DFT results

compound & space group & method & remark & energy of mixing from Rb2MnF5 and K2MnF5 in the P4/mmm structure [meV/atom] \\
\hline
KRbMnF$_{5}$ & Pmmm & CHGNet 0.3.0 (machine-learned potential) & doubtful: the cell and its end members may not have kept one structure & -0.329 \\